Ir₈Cu (I4/mmm, tetragonal) by PBEsol+DMFT => Sommerfeld coefficient γ 21.699 mJ/(mol K²)
NiAu (P4/nmm, tetragonal) by PBEsol+DMFT => Sommerfeld coefficient γ 15.118 mJ/(mol K²)
LaTi₂Si₂N (I4/mmm, tetragonal) by PBEsol+DMFT => Sommerfeld coefficient γ 15.648 mJ/(mol K²)
CoCuAl₅ (R3m, rhombohedral), (112̄0) slab, 4.2-Å-thick slab by PBEsol+DMFT => Sommerfeld coefficient γ 38.458 mJ/(mol K²)
V₃Te (Pm3̄n, cubic) by PBEsol+DMFT => Sommerfeld coefficient γ 8.240 mJ/(mol K²)
LuTi₂Al₃Ga (Fmm2, orthorhombic) by PBEsol+DMFT => Sommerfeld coefficient γ 17.857 mJ/(mol K²)
Ti₄Mn₃Pd (P4/mmm, tetragonal), -0.8% axial strain in the [110] direction by PBEsol+DMFT => Sommerfeld coefficient γ 27.936 mJ/(mol K²)
Co6Cu2AgAl6 (Fmmm) by PBEsol+DMFT => Sommerfeld coefficient γ 99.33 mJ/(mol K²)
HfNbInAl (P4mm) by PBEsol+DMFT => Sommerfeld coefficient γ 4.400 mJ/(mol K²)
NiCu2 (P-3m1), (10-10) surface, 10.8 Å film by PBEsol+DMFT => Sommerfeld coefficient γ 9.708 mJ/(mol K²)
RhZnSn (F4̄3m, cubic), (110) slab, 4.3-Å-thick slab by PBEsol+DMFT => Sommerfeld coefficient γ 4.647 mJ/(mol K²)
La3Ni2S6 (I4/mmm) by PBEsol+DMFT => Sommerfeld coefficient γ 34.87 mJ/(mol K²)
TaV2N3 (P63mc) by PBEsol+DMFT => Sommerfeld coefficient γ 9.462 mJ/(mol K²)
V4Cr5 (I4/mmm), (110) surface, 6.1 Å film by PBEsol+DMFT => Sommerfeld coefficient γ 41.571 mJ/(mol K²)
NbVC (P2₁/m, monoclinic) by PBEsol+DMFT => Sommerfeld coefficient γ 4.227 mJ/(mol K²)
Ti₄Zr₄Bi₃Sb (Amm2, orthorhombic) by PBEsol+DMFT => Sommerfeld coefficient γ 46.38 mJ/(mol K²)
PdNb₂S₆ (C2/m, monoclinic), +2% axial strain in the [010] direction by PBEsol+DMFT => Sommerfeld coefficient γ 3.366 mJ/(mol K²)
lacunar spinel V₄GeSe₈ (F4̄3m, cubic) by PBEsol+DMFT => Sommerfeld coefficient γ 81.28 mJ/(mol K²)
YRh₂P₂ (P4/nmm, tetragonal), +2% axial strain in the [001] direction by PBEsol+DMFT => Sommerfeld coefficient γ 5.900 mJ/(mol K²)
LaNb₂Al₄ (I4/mmm, tetragonal) by PBEsol+DMFT => Sommerfeld coefficient γ 14.917 mJ/(mol K²)
TiCoCuAl (Pmmm, orthorhombic) by PBEsol+DMFT => Sommerfeld coefficient γ 10.120 mJ/(mol K²)
HfZrVS₆ (P312, trigonal), two-dimensional structure, 2 monolayers by PBEsol+DMFT => Sommerfeld coefficient γ 50.004 mJ/(mol K²)
Ti2Zr2Se7Te (Pm) by PBEsol+DMFT => Sommerfeld coefficient γ 3.58 mJ/(mol K²)
LuScTi₄Co₆ (I4/mmm, tetragonal), pressurized to 5 GPa by PBEsol+DMFT => Sommerfeld coefficient γ 48.58 mJ/(mol K²)
Sr₃V₂Se₇ (I4/mmm, tetragonal) by PBEsol+DMFT => Sommerfeld coefficient γ 86.78 mJ/(mol K²)
Co₂Ga₂Se₅ (P3̄m1, trigonal) by PBEsol+DMFT => Sommerfeld coefficient γ 45.414 mJ/(mol K²)
Mg2Ni (I4/mcm) by PBEsol+DMFT => Sommerfeld coefficient γ 2.295 mJ/(mol K²)
RhPt₄Al₅ (P4/m, tetragonal) by PBEsol+DMFT => Sommerfeld coefficient γ 8.50 mJ/(mol K²)
ordered Nb₀.₁₂₅Ta₀.₈₇₅ (P4/mmm, tetragonal) by PBEsol+DMFT => Sommerfeld coefficient γ 3.250 mJ/(mol K²)
Ni2W2Si3Ge (P4mm), +3% shear strain between [100] and [001] by PBEsol+DMFT => Sommerfeld coefficient γ 14.280 mJ/(mol K²)
CoBiSe (Pmn2₁, orthorhombic) by PBEsol+DMFT => Sommerfeld coefficient γ 3.225 mJ/(mol K²)
PtNi₂ (Cmcm, orthorhombic) by PBEsol+DMFT => Sommerfeld coefficient γ 33.87 mJ/(mol K²)